First-principles data

According to r2SCAN+rVV10, monoclinic ScTaO3(SO4) (C2/c) has a cell volume per atom of 12 Å³ per atom.
At the DFT-r2SCAN level, Sc2SiSe (P4/mmm) shows a product of resistivity and electron mean free path along the least favourable axis of 35.6 ×10⁻¹⁶ Ω m².